Computed values

scandium tantalum carbide ScTa4C4 (#87)
functional: r2SCAN
logarithmic average phonon frequency ω_log in r2SCAN: 29.0 meV
r2SCAN product λ⟨ω²⟩ of EPC constant and mean square phonon frequency: 434 meV²